DFT-HSE06 predicts that AgRhF6 [P21/c] has a maximum absolute site-projected moment within Rh spheres of 0.64 μB, a maximum absolute site-projected moment within Ag spheres of 0.62 μB and a maximum absolute site-projected moment within F spheres of 0.11 μB.
DFT-r2SCAN predicts that CuNbO₃ [R3̄c] has an electric field gradient (EFG) V_zz at copper nuclei of 6.23 ×10²¹ V/m², an EFG asymmetry parameter η at the Cu site of 0.00, a Cu NQCC (absolute value) of 33.1 MHz, a maximum copper nuclear quadrupole resonance (NQR) frequency of 16.6 MHz, an electric field gradient (EFG) V_zz at niobium nuclei of -3.11 ×10²¹ V/m² and an EFG asymmetry parameter η at the Nb site of 0.00.
DD-RSH-CAM gives Bi on Ir's site in BiGaIr2S6 [P21/m] (site 2e at 0.46 0.25 0.35) (remark: further charges may be stable) an E(+2/+1) - E_VBM of 0.32 eV, an E_CBM - E(+2/+1) of 1.43 eV, an E(+1/0) - E_VBM of 0.62 eV and an E_CBM - E(+1/0) of 1.14 eV.
DFT-r2SCAN predicts that Sc₆MgIn [P4/mmm] has an In NQCC (absolute value) of 25.9 MHz and a maximum indium nuclear quadrupole resonance (NQR) frequency of 4.31 MHz.
DFT-PBEsol predicts that the Se_O defect in Ba₂MgB₂O₆ [R3̄m] (1/24 substitution) has a substitution energy of 5.0 eV.
DFT-r2SCAN predicts that Li₄PbRhO₆ [C2] has a hull distance of 8 meV per atom, a cohesion energy of 4.21 eV per atom, a theoretical density of 5.94 g cm⁻³ and a formation energy with SOC of -1.557 eV per atom.
DFT-r2SCAN gives Ba3Mg9Zn2 [Immm] an electric field gradient (EFG) V_zz at zinc nuclei of 4.27 ×10²¹ V/m², an EFG asymmetry parameter η at the Zn site of 0.10, a Zn NQCC (absolute value) of 12.6 MHz and a maximum zinc nuclear quadrupole resonance (NQR) frequency of 3.77 MHz.
r2SCAN+rVV10 predicts that CeCdI6 [P-31m] has a volume per atom of 41 Å3/atom.
r2SCAN+rVV10 gives a-P₅S₂₇Se₆₈ (remark: a learned potential made the glass; this method failed its lab check; its conductivities tend to be low) a thermal conductivity (Allen-Feldman, 600 K) of 0.121 W/mK.
DFT-PBEsol gives Sr3Al2Sn4 [C2/m] a Debye temperature from elastic constants of 226.0 K.
r2SCAN+rVV10 with HSE06 band edges gives Pt₃Sn(111) in contact with NaF(001) a Φ_Bn of 4.19 eV.
WC gives Ca₃ZnSn₂ [P4/mmm] a density of states within about 0.2 eV of the Fermi energy of 0.438 states/eV per atom.
r2SCAN+rVV10 predicts that CaAu₂F₈ [C2/m] (remark: doubtful) has an effective mass of electrons of 1.79 m_0.
r2SCAN+U predicts that Na₂FeIrO₆ [Cm] has a G-modulus of 63.9 GPa, a tensile modulus of 166 GPa, a Poisson ratio of 0.30, a theoretical density of 5.92 g cm⁻³, a bulk modulus B of 135 GPa and an elastic anisotropy index Aᵁ of 0.42.
r2SCAN+rVV10 predicts that Zn3Fe2Al4Te12 [Cm] has a theoretical density of 5.31 g cm⁻³, a decomposition energy (negative if stable) of 73 meV per atom, a cohesion energy of 3.22 eV per atom and a density of states at the Fermi level of 0.27 per eV per atom.
DFT-r2SCAN predicts that CaRu₄P₁₂ skutterudite has a G-modulus of 96.9 GPa, a tensile modulus of 244 GPa, a Poisson ratio of 0.26, a theoretical density of 5.18 g cm⁻³, a bulk modulus B of 168 GPa and an elastic anisotropy index Aᵁ of 0.07.
DFT-r2SCAN gives Hf6NiSb2 [P-62m] a Drude plasma frequency of 3.3 eV, an rms electron speed at E_F of 0.39 ×10⁶ m/s, a ħω_ln of 13 meV, a root-mean-square phonon energy ħω_2 weighted by electron–phonon coupling of 15 meV, a λ⟨ω²⟩ of 81 meV² and a phonon energy at which the cumulative electron-phonon coupling λ(ω) reaches half its total of 12 meV.
r2SCAN+U gives MnGaF₅ [C2/c] an electron effective mass along b of 0.51 m_0, an effective mass m_n* for electrons 14° away from the c axis of 0.52 m_0 and an electron eff. mass (14° off the (100) normal) of 0.52 m_0.
DFT (LDA) gives LiTlCl4 [C2/m] (remark: doubtful) a harmonic mean of the directional hole effective masses of 2.892 m_0.
DFT-r2SCAN predicts that Ca2MgBiN [P4/mmm] (at 600 K) has a median mean free path (MFP) of heat-conducting phonons of 4.4 nm, a v_median of heat-carrying phonons of 2.5 km s⁻¹ and a τ_median of heat-conducting phonons of 3.2 ps.
DFT-r2SCAN gives SmPtGe₂ [Immm] a density of states at the Fermi level with spin-orbit coupling of 0.28 per eV per atom.
DFT-r2SCAN gives La₂Fe₃Al₉ [C2/c] an electric field gradient (EFG) V_zz at lanthanum nuclei of 2.64 ×10²¹ V/m², an EFG asymmetry parameter η at the La site of 0.93, a La NQCC (absolute value) of 13.2 MHz and a maximum lanthanum nuclear quadrupole resonance (NQR) frequency of 2.56 MHz.
DFT-HSE06 gives Na₂CuAs [Cmcm] a theoretical smallest valence-to-conduction band separation at the same k-point of 1.38 eV and a theoretical E_g^SOC of 1.28 eV.
DFT-r2SCAN predicts that IrRh₂CoAl₄ [R3̄m] has a lattice constant a of 4.170 Å, a lattice constant c of 20.45 Å, a theoretical density of 9.135 g cm⁻³ and an average nearest-neighbor distance of 2.508 Å.